r2SCAN+U predicts that orthorhombic yttrium molybdenum oxide YMoO₃ in Pnma, orthorhombic has a net moment of 0.00 μB per atom.